DFT results

Compound	Symmetry	System	Theory	Result
orthorhombic CaNb$_{6}$Ga	Cmcm	-	PET-MAD, harmonic, on a structure that the potential relaxed and DFT didn't	upper edge divided by lower edge of the lowest-frequency gap in the phonon spectrum computed with a machine-learning force field (1 without a gap) 1; E$_{ZP}$ (ML potential) 24.1 meV/atom; vibrational entropy at 298 K from a machine-learning potential 312.0 J/(mol K)
LaAsO4	I41/a	-	a learned potential, harmonic, on a structure that the potential relaxed and DFT didn't	upper edge divided by lower edge of the lowest-frequency gap in the phonon spectrum computed with a machine-learning force field (1 without a gap) 1.07; E$_{ZP}$ (ML potential) 72.3 meV/atom; vibrational entropy at 298 K from a machine-learning potential 117.0 J/(mol K)
monoclinic Sn$_{3}$VO$_{5}$	P2$_{1}$/c	-	PET-OMat, harmonic, on a structure that the potential relaxed and DFT didn't	upper edge divided by lower edge of the lowest-frequency gap in the phonon spectrum computed with a machine-learning force field (1 without a gap) 1; E$_{ZP}$ (ML potential) 58.7 meV/atom; vibrational entropy at 298 K from a machine-learning potential 212.4 J/(mol K)
BaSrNiWO6	F-43m	-	a learned potential, harmonic, on a structure that the potential relaxed and DFT didn't	upper edge divided by lower edge of the lowest-frequency gap in the phonon spectrum computed with a machine-learning force field (1 without a gap) 1.19; E$_{ZP}$ (ML potential) 59.4 meV/atom; vibrational entropy at 298 K from a machine-learning potential 232 J/(mol K)
monoclinic YMoAlC	C2/c	-	PET-MAD, harmonic, on a structure that the potential relaxed and DFT didn't	upper edge divided by lower edge of the lowest-frequency gap in the phonon spectrum computed with a machine-learning force field (1 without a gap) 1.05; E$_{ZP}$ (ML potential) 48.3 meV/atom; vibrational entropy at 298 K from a machine-learning potential 99.6 J/(mol K)
monoclinic Ag$_{16}$In$_{15}$SbSe$_{16}$S$_{16}$	C2	element: Sb	a learned potential, harmonic, on a structure that the potential relaxed and DFT didn't	upper edge divided by lower edge of the lowest-frequency gap in the phonon spectrum computed with a machine-learning force field (1 without a gap) 1.04; E$_{ZP}$ (ML potential) 28.2 meV/atom; vibrational entropy at 298 K from a machine-learning potential 2605 J/(mol K); average vibrational frequency of Sb from a machine-learning potential 106 cm^-1
orthorhombic SrMg$_{2}$Zn$_{3}$	Cmmm	-	a learned potential, harmonic, on a structure that the potential relaxed and DFT didn't	upper edge divided by lower edge of the lowest-frequency gap in the phonon spectrum computed with a machine-learning force field (1 without a gap) 1; E$_{ZP}$ (ML potential) 24.9 meV/atom; vibrational entropy at 298 K from a machine-learning potential 233.4 J/(mol K)
monoclinic Sr$_{2}$YBiSe$_{5}$	C2/m	-	PET-MAD, harmonic, on a structure that the potential relaxed and DFT didn't	upper edge divided by lower edge of the lowest-frequency gap in the phonon spectrum computed with a machine-learning force field (1 without a gap) 1; E$_{ZP}$ (ML potential) 21.5 meV/atom; vibrational entropy at 298 K from a machine-learning potential 378.9 J/(mol K)